Calculated properties

## MnRu2Bi (space group Immm)
r2SCAN results
remark: another spin order may be lower
total spin moment: 4.15 μB per formula unit

## WAl12 (space group P3)
r2SCAN results
magnetic moment: 0.00 μB per formula unit

## Cu2BeI4 (space group I-4)
r²SCAN+rVV10 results
magnetic moment: 0.00 μB/formula unit

## La3GdCu2O8 (space group P4mm)
r²SCAN+U results
total spin moment: 0.00 μB/formula unit

## Sc3Cu3Sb4 (space group I-43d)
r2SCAN results
net magnetic moment: 0.00 μB/formula unit

## NaV2F6 (space group P4_2/mnm)
r²SCAN+U results
net magnetic moment: 5.00 μB/formula unit

## Cs2FeH4 (space group I4/mmm)
OFR2 results
remark: another spin order may be lower
total spin moment: 2.00 μB/formula unit

## Fe3NiB4 (space group Pmn2_1)
PBE results
remark: another spin order may be lower
total magnetic moment per formula unit: 2.41 μB

## KNaRu2O6 (space group C2/c)
BEEF-vdW results
remark: not the ground state
total magnetic moment: 2.0 μB per formula unit

## Li3Pd2H2F (space group I4/mmm)
r2SCAN results
magnetic moment: 0.00 μB/formula unit

## CeTe2S (space group Cmcm)
r²SCAN+rVV10 results
magnetic moment per formula unit: 0.00 μB

## CeScCdH7 (space group C2/m)
r2SCAN results
remark: the magnetic order is undecided
total magnetic moment: 0.00 μB per formula unit

## InSbSe3 (space group R3m)
rev-vdW-DF2 results
magnetic moment per formula unit: 0.00 μB

## CaFe2O4 (space group Cmcm)
PBE results
remark: other calculations of this phase find no net moment
net magnetic moment: 8.15 μB/formula unit

## MgZn5O6 (space group Cm)
HSE06 results
total magnetic moment: 0.00 μB per formula unit

## Rb3PuO4(OH)2·3H2O (space group C2/c)
r²SCAN+U results
total spin moment per formula unit: 1.00 μB

## Bi2SeS2 (space group Pnma)
rev-vdW-DF2 results
magnetic moment: 0.00 μB/formula unit

## Ca3Co2Si4O14 (space group Cm)
PBE+U results
net moment per formula unit: 0.00 μB

## In2CrTe4 (space group I4/m)
r2SCAN results
net magnetic moment: 0.00 μB per formula unit

## BaUO4 (space group R-3m)
r2SCAN results
total magnetic moment per formula unit: 0.00 μB

## CaNiSb (space group P2_13)
r2SCAN results
net moment: 0.00 μB/formula unit

## Ti3VO8 (space group C222)
PBE results
total magnetic moment: 0.97 μB per formula unit

## Zr2HI6 (space group Amm2)
optB86b-vdW results
net magnetic moment: 0.00 μB/formula unit

## BaSrCrNbO6 (space group F-43m)
PBEsol+U results
remark: not the ground state
magnetic moment: 3.0 μB/formula unit